DFT results

Experiment gives Ag (Fm-3m) at ambient pressure a linear thermal expansion coefficient of 19.3 10⁻⁶/K (273 to 373 K), a Grüneisen parameter of 2.5 (298 K, thermal expansion), a heat capacity of 25.9 J/(mol K) (293 K, approximate) and a standard entropy of 10.21 cal/(mol K) (298 K, third-law calorimetry). DFT-PBEsol predicts that 3C-Ag (at 9 GPa) has a mean linear thermal expansion coefficient at 300 K of 11.27 10⁻⁶/K, a mean Grüneisen parameter at 300 K of 2.242, a heat capacity at constant pressure at 300 K of 24.71 J/(mol K) and an entropy at 298.15 K of 37.61 J/(mol K).